Simulation summary

r2SCAN meta-GGA run on terbium nickel germanide TbNiGe3 (#65) finished: Drude plasma frequency = 4.13 eV, root mean square (RMS) electron velocity on the Fermi surface = 6.95 ×10⁵ m/s, ρ·λ = 21.4 ×10⁻¹⁶ Ω m², ωp,min = 2.53 eV, maximum plasma frequency = 4.83 eV, best-axis ρλ = 15.8 ×10⁻¹⁶ Ω m²
r2SCAN meta-GGA run on intermetallic La2Mg16Al (#160) finished: Drude plasma frequency = 2.75 eV, root mean square (RMS) electron velocity on the Fermi surface = 4.93 ×10⁵ m/s, ρ·λ = 34.7 ×10⁻¹⁶ Ω m², ωp,min = 2.71 eV, maximum plasma frequency = 2.82 eV, best-axis ρλ = 31.3 ×10⁻¹⁶ Ω m²
r2SCAN meta-GGA run on Ta4GaC2S (#187) finished: Drude plasma frequency = 4.92 eV, root mean square (RMS) electron velocity on the Fermi surface = 6.58 ×10⁵ m/s, ρ·λ = 14.2 ×10⁻¹⁶ Ω m², ωp,min = 2.17 eV, maximum plasma frequency = 5.82 eV, best-axis ρλ = 10.3 ×10⁻¹⁶ Ω m²
r2SCAN meta-GGA run on Y7Pd2Zn (P4/mbm) finished: Drude plasma frequency = 1.97 eV, root mean square (RMS) electron velocity on the Fermi surface = 1.87 ×10⁵ m/s, ρ·λ = 26.1 ×10⁻¹⁶ Ω m², ωp,min = 1.61 eV, maximum plasma frequency = 2.55 eV, best-axis ρλ = 17.2 ×10⁻¹⁶ Ω m²
r2SCAN meta-GGA run on LaNiSiH (#129) finished: Drude plasma frequency = 4.22 eV, root mean square (RMS) electron velocity on the Fermi surface = 4.45 ×10⁵ m/s, ρ·λ = 13.1 ×10⁻¹⁶ Ω m², ωp,min = 2.97 eV, maximum plasma frequency = 4.72 eV, best-axis ρλ = 10.5 ×10⁻¹⁶ Ω m²
r2SCAN meta-GGA run on SrAgGa4 (Cmcm) finished: Drude plasma frequency = 4.51 eV, root mean square (RMS) electron velocity on the Fermi surface = 7.61 ×10⁵ m/s, ρ·λ = 19.9 ×10⁻¹⁶ Ω m², ωp,min = 3.95 eV, maximum plasma frequency = 5.40 eV, best-axis ρλ = 14.6 ×10⁻¹⁶ Ω m²
r2SCAN meta-GGA run on intermetallic Mg2MoGa3 (#63) finished: Drude plasma frequency = 3.79 eV, root mean square (RMS) electron velocity on the Fermi surface = 6.72 ×10⁵ m/s, ρ·λ = 24.4 ×10⁻¹⁶ Ω m², ωp,min = 3.41 eV, maximum plasma frequency = 4.32 eV, best-axis ρλ = 18.5 ×10⁻¹⁶ Ω m²
r2SCAN meta-GGA run on palladium tin arsenide Pd8SnAs2 (#12) finished: Drude plasma frequency = 4.33 eV, root mean square (RMS) electron velocity on the Fermi surface = 5.50 ×10⁵ m/s, ρ·λ = 15.2 ×10⁻¹⁶ Ω m², ωp,min = 3.81 eV, maximum plasma frequency = 4.69 eV, best-axis ρλ = 13.6 ×10⁻¹⁶ Ω m²
r2SCAN meta-GGA run on intermetallic ScPt2Ga2 (#11) finished: Drude plasma frequency = 3.38 eV, root mean square (RMS) electron velocity on the Fermi surface = 4.87 ×10⁵ m/s, ρ·λ = 22.3 ×10⁻¹⁶ Ω m², ωp,min = 2.23 eV, maximum plasma frequency = 4.20 eV, best-axis ρλ = 14.7 ×10⁻¹⁶ Ω m²
r2SCAN meta-GGA run on strontium gold phosphide Sr5AuP (#11) finished: Drude plasma frequency = 1.54 eV, root mean square (RMS) electron velocity on the Fermi surface = 2.97 ×10⁵ m/s, ρ·λ = 69.6 ×10⁻¹⁶ Ω m², ωp,min = 0.67 eV, maximum plasma frequency = 1.84 eV, best-axis ρλ = 45.2 ×10⁻¹⁶ Ω m²
r2SCAN meta-GGA run on ordered Mg2IrSn0.5Si0.5 (#187) finished: Drude plasma frequency = 4.99 eV, root mean square (RMS) electron velocity on the Fermi surface = 7.71 ×10⁵ m/s, ρ·λ = 17.2 ×10⁻¹⁶ Ω m², ωp,min = 1.64 eV, maximum plasma frequency = 6.00 eV, best-axis ρλ = 12.4 ×10⁻¹⁶ Ω m²
r2SCAN+U run on copper niobium oxide Cu6NbO8 (#22) finished: Drude plasma frequency = 0.29 eV, root mean square (RMS) electron velocity on the Fermi surface = 1.18 ×10⁵ m/s, ρ·λ = 714 ×10⁻¹⁶ Ω m², ωp,min = 0.22 eV, maximum plasma frequency = 0.36 eV, best-axis ρλ = 493 ×10⁻¹⁶ Ω m²
r2SCAN meta-GGA run on intermetallic RhPd12Ag3 (#123) finished: Drude plasma frequency = 4.86 eV, root mean square (RMS) electron velocity on the Fermi surface = 3.74 ×10⁵ m/s, ρ·λ = 10.2 ×10⁻¹⁶ Ω m², ωp,min = 4.50 eV, maximum plasma frequency = 5.04 eV, best-axis ρλ = 9.55 ×10⁻¹⁶ Ω m²
r2SCAN meta-GGA run on intermetallic Ba2Ir2Ga5 (#123) finished: Drude plasma frequency = 2.72 eV, root mean square (RMS) electron velocity on the Fermi surface = 3.78 ×10⁵ m/s, ρ·λ = 29.0 ×10⁻¹⁶ Ω m², ωp,min = 1.61 eV, maximum plasma frequency = 3.13 eV, best-axis ρλ = 23.6 ×10⁻¹⁶ Ω m²
r2SCAN meta-GGA run on manganese palladium platinum arsenide MnPd4PtAs (#123) finished: Drude plasma frequency = 4.67 eV, root mean square (RMS) electron velocity on the Fermi surface = 7.14 ×10⁵ m/s, ρ·λ = 16.8 ×10⁻¹⁶ Ω m², ωp,min = 4.42 eV, maximum plasma frequency = 5.15 eV, best-axis ρλ = 13.7 ×10⁻¹⁶ Ω m²
r2SCAN meta-GGA run on intermetallic Sr2Ag4GaSn3 (#115) finished: Drude plasma frequency = 5.14 eV, root mean square (RMS) electron velocity on the Fermi surface = 7.67 ×10⁵ m/s, ρ·λ = 14.7 ×10⁻¹⁶ Ω m², ωp,min = 4.39 eV, maximum plasma frequency = 5.47 eV, best-axis ρλ = 12.8 ×10⁻¹⁶ Ω m²
r2SCAN meta-GGA run on intermetallic V2CrNi (#123) finished: Drude plasma frequency = 3.67 eV, root mean square (RMS) electron velocity on the Fermi surface = 3.40 ×10⁵ m/s, ρ·λ = 13.4 ×10⁻¹⁶ Ω m², ωp,min = 3.26 eV, maximum plasma frequency = 3.86 eV, best-axis ρλ = 11.9 ×10⁻¹⁶ Ω m²
r2SCAN meta-GGA run on intermetallic TiVZn4 (#123) finished: Drude plasma frequency = 3.20 eV, root mean square (RMS) electron velocity on the Fermi surface = 4.24 ×10⁵ m/s, ρ·λ = 23.6 ×10⁻¹⁶ Ω m², ωp,min = 2.82 eV, maximum plasma frequency = 3.38 eV, best-axis ρλ = 20.5 ×10⁻¹⁶ Ω m²
r2SCAN meta-GGA run on intermetallic CaSc2Rh3 (#123) finished: Drude plasma frequency = 5.40 eV, root mean square (RMS) electron velocity on the Fermi surface = 7.95 ×10⁵ m/s, ρ·λ = 14.1 ×10⁻¹⁶ Ω m², ωp,min = 5.26 eV, maximum plasma frequency = 5.65 eV, best-axis ρλ = 12.9 ×10⁻¹⁶ Ω m²
r2SCAN meta-GGA run on iridium silicide Ir2Si (#62) finished: Drude plasma frequency = 3.18 eV, root mean square (RMS) electron velocity on the Fermi surface = 3.45 ×10⁵ m/s, ρ·λ = 17.8 ×10⁻¹⁶ Ω m², ωp,min = 2.72 eV, maximum plasma frequency = 3.43 eV, best-axis ρλ = 15.4 ×10⁻¹⁶ Ω m²
r2SCAN meta-GGA run on SrPd4As6 (C2/c) finished: Drude plasma frequency = 0.51 eV, root mean square (RMS) electron velocity on the Fermi surface = 2.73 ×10⁵ m/s, ρ·λ = 557 ×10⁻¹⁶ Ω m², ωp,min = 0.39 eV, maximum plasma frequency = 0.67 eV, best-axis ρλ = 378 ×10⁻¹⁶ Ω m²
r2SCAN meta-GGA run on intermetallic YMgZn17 (#160) finished: Drude plasma frequency = 4.23 eV, root mean square (RMS) electron velocity on the Fermi surface = 6.97 ×10⁵ m/s, ρ·λ = 20.1 ×10⁻¹⁶ Ω m², ωp,min = 4.12 eV, maximum plasma frequency = 4.29 eV, best-axis ρλ = 19.7 ×10⁻¹⁶ Ω m²
r2SCAN meta-GGA run on titanium cobalt phosphide Ti3Co5P4 (#6) finished: Drude plasma frequency = 1.44 eV, root mean square (RMS) electron velocity on the Fermi surface = 1.61 ×10⁵ m/s, ρ·λ = 41.3 ×10⁻¹⁶ Ω m², ωp,min = 1.04 eV, maximum plasma frequency = 1.77 eV, best-axis ρλ = 26.8 ×10⁻¹⁶ Ω m²
r2SCAN meta-GGA run on yttrium gallium sulfide Y7GaS5 (#63) finished: Drude plasma frequency = 2.62 eV, root mean square (RMS) electron velocity on the Fermi surface = 3.40 ×10⁵ m/s, ρ·λ = 26.3 ×10⁻¹⁶ Ω m², ωp,min = 2.13 eV, maximum plasma frequency = 2.92 eV, best-axis ρλ = 21.8 ×10⁻¹⁶ Ω m²